DFT results

HSE06 gives Ta_Ti in O60Sr20Ti20 glass (site-averaged) (remark: this method failed its lab check; a learned potential made the glass; the carrier often lies away from the defect) a donor level (0/+1) above Ev of 3.93 eV, a donor level (0/+1) below Ec of 0.87 eV, an acceptor level (−1/0) above Ev of 4.12 eV, an acceptor level (−1/0) below Ec of 0.68 eV, a transition level (−1/+1) above Ev of 4.03 eV and a transition level (−1/+1) below Ec of 0.78 eV.

HSE06 gives N_Se in O2SSeSr2Zn2 (P3m1) an acceptor level (−1/0) above Ev of 1.02 eV and an acceptor level (−1/0) below Ec of 2.08 eV.

HSE06 predicts that interstitial H in KBi2CuS4 (Cmc21) has a donor level (0/+1) above Ev of 1.50 eV and a donor level (0/+1) below Ec of 0.00 eV.

r²SCAN with HSE06 band edges gives Li_Ca in Ca2O7V2 (C2/m) an acceptor level (−1/0) above Ev of 1.05 eV and an acceptor level (−1/0) below Ec of 3.72 eV.